LaSc2Ru (space group P4/mmm) by DFT-r2SCAN -> Sc quadrupolar coupling constant CQ (absolute value) 0.761 MHz, max. NQR freq. (Sc) 0.163 MHz, Ru-site Vzz 6.44 ×10²¹ V/m², electric field gradient asymmetry η at the ruthenium nucleus 0.00, Ru quadrupolar coupling constant CQ (absolute value) 71.6 MHz, max. NQR freq. (Ru) 21.5 MHz
orthorhombic Hf2Ni2Ga (space group Cmmm) by DFT-r2SCAN -> Ni quadrupolar coupling constant CQ (absolute value) 27.7 MHz, max. NQR freq. (Ni) 13.9 MHz, Ga-site Vzz -10.4 ×10²¹ V/m², electric field gradient asymmetry η at the gallium nucleus 0.44, Ga quadrupolar coupling constant CQ (absolute value) 42.8 MHz, max. NQR freq. (Ga) 22.1 MHz